Calculated properties

We ran GGA-PBEsol on CaO2 in Cmcm (+1.5% biaxial strain in the (001) plane) (remark: without LO-TO splitting) and found that its highest zone-center phonon frequency is 888 cm⁻¹.

When Mg2FeMoO6 in P1 is calculated with r²SCAN+U (remark: Some of its fitted couplings may be false, so none of these values can be relied on), the mean spins with what they induce (Fe) is 4 μB.

When GeSi8C in R3m (-1.5% axial strain in the [11-20] direction) is calculated with GFN1-xTB (tight binding) (remark: doubtful: this method may have relaxed the cell to another structure than the given one), the density of states within about 0.2 eV of the Fermi level is 0.057 states/eV per atom, the energy relative to the unstrained cell is -9.071 meV/atom and the uniaxial stress, positive in tension is 1.238 GPa.

When CrSbO4 in I-4m2 is calculated with r²SCAN+U shifted to the HSE06 gap, the refractive index at long wavelengths is 2.00, the electronic permittivity is 4.00, the refractive index at 589 nm is 2.06, the birefringence at long wavelengths is 0.010, the birefringence at 589 nm is 0.013 and the Abbe number is 23.

When CaZnTaN3 in Cc is calculated with HSE, the electronic permittivity is 5.23, the lowest optical vibration at Γ is 118 cm⁻¹ and the highest vibration at Γ, with the longitudinal shift is 887 cm⁻¹.

We ran r²SCAN on K2Sb(SO4)F3 in P212121 and found that its r2SCAN gap without the coupling is 5.36 eV.

We ran r²SCAN+U on the (110) surface of FeHfSbO6 in P42nm (ending in 3 O over Fe2Hf2Sb2O6, from the bulk band edges) and found that its surface electron affinity is 5.6 eV.

When Na2Zn3SnP4 in Cm is calculated with r²SCAN, the energy above hull is 25 meV/atom, the cohesive energy is 2.75 eV/atom, the density is 3.91 g/cm³ and the formation energy with spin-orbit coupling is -0.416 eV/atom.

When PaZrN3 in C2/m is calculated with r²SCAN shifted to the HSE06 gap, the refractive index at long wavelengths is 3.05, the electronic permittivity is 9.30, the refractive index at 589 nm is 3.33, the birefringence at long wavelengths is 0.223, the birefringence at 589 nm is 0.282 and the onset of direct absorption at 1 per μm is 2.67 eV.

We ran HSE on F on Se's site in Rb2Sb2Se3S in P1 (site 1a at 0.8 0.63 0.46) and found that its transition level above valence band (+1/-1) is 1.56 eV and its transition level below conduction band (+1/-1) is 0.58 eV.

We ran r²SCAN on ZnSnTeO6 in P-31c and found that its bulk modulus is 140 GPa.

We ran HSE on the Li–N complex (Li_Mg–N_O) in B1 MgO and found that its transition level above valence band (+3/0) is 1.25 eV, its transition level below conduction band (+3/0) is 5.29 eV, its transition level above valence band (0/-1) is 1.71 eV, its transition level below conduction band (0/-1) is 4.83 eV, its transition level above valence band (-1/-2) is 3.38 eV and its transition level below conduction band (-1/-2) is 3.16 eV.

We ran GGA-PBEsol on the (001) surface of LaPd2Au in Pmma (20.5 Å film) and found that its surface energy is 1.1 J/m².

When Fe2Ni7 in P-31m is calculated with r²SCAN, the formation energy is 0.0 eV per atom.

When Cs3HfF7 in Cm is calculated with r²SCAN, the mean electron effective mass is 0.51 electron masses.

We ran HSE on CsRb2Mo3F12 in R-3m and found that its calculated least direct gap is 3.85 eV.